When YNp2O6 (P-3m1, no. 164) is calculated with DFT (r2SCAN), the calculated energy gap for the semiconducting spin direction is 3.38 eV.